DFT results

We ran SevenNet-0 (machine-learned potential) on cubic Gd₃TiC (gadolinium titanium carbide) (Pm-3m) and found that its conventional cell volume (Z = 1) is 125.5 Å³ and its volume per atom is 25.10 Å³.

When monoclinic Sr₂Ag₂ZrS₅ (strontium silver zirconium sulfide) (C2/m) is calculated with r2SCAN meta-GGA, the conventional cell volume (Z = 2) is 451.0 Å³.

When rhombohedral Li₅BiS₄ (lithium bismuth sulfide) (R-3m) is calculated with r2SCAN+rVV10, the conventional cell volume (hexagonal axes, Z = 6) is 1082 Å³.

When Mn5Ni8Sn3 (Pm-3m) is calculated with r2SCAN meta-GGA, the conventional cell volume (Z = 1) is 213.9 Å³.

When orthorhombic Zr₂MoN₃ (zirconium molybdenum nitride) (Cmcm) is calculated with r2SCAN meta-GGA, the conventional cell volume (24 atoms) is 271.7 Å³.

When Zr2C (R-3m) is calculated with SevenNet-l3i5 (machine-learned potential), the conventional cell volume (hexagonal axes, 9 atoms) is 162.1 Å³.

We ran r2SCAN+rVV10 on orthorhombic PdSe2 (Pbca) and found that its conventional cell volume is 262.4 Å³ and its number of atoms in the cell is 12.

When CsTe2Se6 (R-3m) is calculated with DFT (PBEsol), the conventional cell volume (hexagonal axes, 54 atoms) is 1854 Å³.

We ran r2SCAN meta-GGA on tetragonal YNbSi (yttrium niobium silicide) (P4/nmm) and found that its conventional cell volume is 125.2 Å³ and its number of formula units Z is 2.

When trigonal RbNa₅As₂ (rubidium sodium arsenide) (P3m1) is calculated with DFT (PBEsol), the conventional cell volume is 226.5 Å³ and the number of formula units Z is 1.

We ran optB86b-vdW on rhombohedral ThNCl (R-3m) and found that its conventional cell volume (hexagonal axes) is 396.5 Å³ and its number of atoms in the cell is 18.

When Al4P3Sb (R3m) is calculated with PET-MAD-S 1.6 (machine-learned potential), the conventional cell volume (hexagonal axes) is 540.9 Å³, the number of formula units Z is 3 and the volume per atom is 22.54 Å³.

When orthorhombic Ca₂CoFe₂N₃ (calcium cobalt iron nitride) (Cmm2) is calculated with r2SCAN meta-GGA, the conventional cell volume is 243.8 Å³ and the number of formula units Z is 2.

When tetragonal CsAgS (cesium silver sulfide) (P4/nmm) is calculated with revTPSS, the conventional cell volume (6 atoms) is 167.0 Å³.

When monoclinic RuBe₆Hg₃₂SbSe₄₀ (P2) is calculated with r2SCAN+rVV10, the conventional cell volume is 2130 Å³, the number of atoms in the cell is 80 and the volume per atom is 26.62 Å³.

We ran r2SCAN meta-GGA on trigonal Al₂Ga₂P₃As (P3m1) and found that its conventional cell volume (8 atoms) is 168.1 Å³ and its volume per atom is 21.01 Å³.

We ran HSE12 on HfSe (P-6m2) and found that its conventional cell volume is 37.66 Å³, its number of formula units Z is 1 and its volume per atom is 18.83 Å³.

We ran r2SCAN meta-GGA on tetragonal Ge₂C (I4₁/amd) and found that its conventional cell volume (Z = 4) is 182.5 Å³ and its volume per atom is 15.21 Å³.

We ran DFT (PBEsol) on monoclinic Mg-Sc-Ag-Zn compound MgSc₄AgZn₂ (C2/m) and found that its conventional cell volume (Z = 2) is 309.6 Å³ and its volume per atom is 19.35 Å³.

We ran DFT (PBEsol) on orthorhombic Rb-Cd-Pb compound Rb₂CdPb (Cmcm) and found that its conventional cell volume (16 atoms) is 662.0 Å³ and its volume per atom is 41.37 Å³.

We ran r2SCAN meta-GGA on monoclinic Cr₆C₃N (C2/m) and found that its conventional cell volume is 187.4 Å³ and its number of atoms in the cell is 20.

When Ge3B7As3N7 (P-3) is calculated with r2SCAN meta-GGA, the conventional cell volume (Z = 2) is 588.8 Å³.

When tetragonal FeZnAs (iron zinc arsenide) (P4/nmm) is calculated with r2SCAN meta-GGA, the conventional cell volume (Z = 2) is 90.36 Å³ and the volume per atom is 15.06 Å³.

When antiperovskite PdFe₃N is calculated with r2SCAN meta-GGA, the conventional cell volume is 57.00 Å³ and the number of formula units Z is 1.